Computed values

I41/amd Zr9S2(101) on Pnma Ni2Si(001) was studied in r2SCAN+rVV10, where its work of separation equals 4.32 J/m², its shortest distance across equals 2.33 Å and its contact potential equals -1.22 eV.

Within r2SCAN+rVV10, a holmium arsenide (100)/tellurium(10-10) junction, lattice match 2 (remark: this method failed a lab check: work of separation) is found to have a work of separation of 0.534 J/m².

Within r2SCAN+rVV10, C2 Ni5Ge3(110) on Im-3m W(110) is found to have a work of separation of 4.42 J/m², a shortest distance across of 2.39 Å and a contact potential of -0.33 eV.

a gold(100)/tetragonal germanium dioxide (100) junction was studied in r2SCAN+rVV10 (remark: this method failed a lab check: work of separation), where its work of separation equals 0.55 J/m².

Within r2SCAN+rVV10, a titanium nickel tin (100)/silver gallium sulfide (101) junction is found to have a work of separation of 1.67 J/m², a shortest distance across of 2.19 Å and an interface dipole of -0.81 eV.

a NdHg(100)/Cu2CdSiTe4(001) junction was studied in r2SCAN+rVV10 (remark: this method failed a lab check: work of separation), where its work of separation equals 2.24 J/m².

a bismuth oxysulfide (021)/RbYS2(0001) junction was studied in r2SCAN+rVV10, where its work of separation equals 0.61 J/m², its shortest distance across equals 2.76 Å and its interface dipole equals 2.29 eV.

an aluminum(100)/dititanium carbide (100) junction was studied in r2SCAN+rVV10, where its work of separation equals 2.85 J/m², its shortest distance across equals 2.04 Å and its contact potential equals 0.54 eV.

Within r2SCAN+rVV10, a barium orthovanadate (01-15)/monoclinic alumina(100) junction is found to have a work of separation of 0.995 J/m², a shortest distance across of 1.93 Å and an interface dipole of -1.25 eV.

a scandium trialuminide (111)/SrMg2As2(0001) junction was studied in r2SCAN+rVV10 (remark: this method failed a lab check: work of separation), where its work of separation equals 0.980 J/m².

a titanium trialuminide (101)/vanadium aluminum carbide (0001) junction was studied in r2SCAN+rVV10, where its work of separation equals 4.26 J/m², its shortest distance across equals 2.47 Å and its contact potential equals -0.44 eV.

Within r2SCAN+rVV10, a neodymium oxychloride (001)/zinc telluride (100) junction is found to have a work of separation of 0.195 J/m², a shortest distance across of 2.92 Å and an interface dipole of -0.379 eV.

a barium orthoplumbate (001)/barium stannate (110) junction, lattice match 3 was studied in r2SCAN+rVV10, where its work of separation equals 0.745 J/m², its shortest distance across equals 2.52 Å and its interface dipole equals -1.42 eV.

Within r2SCAN+rVV10, Pbcn MgNb2O6(100) on Pna21 CdP2(100) is found to have a work of separation of 1.10 J/m², a shortest distance across of 2.47 Å and an interface dipole of -1.81 eV.

a zirconium silicon sulfide (001)/BaNbO3(100) junction was studied in r2SCAN+rVV10, where its work of separation equals 1.25 J/m², its shortest distance across equals 3.09 Å and its contact potential equals 2.75 eV.

P6/mmm SrPd5(10-10) on Pnma CaZrO3(010) was studied in r2SCAN+rVV10 (remark: this method failed a lab check: work of separation), where its work of separation equals 1.35 J/m².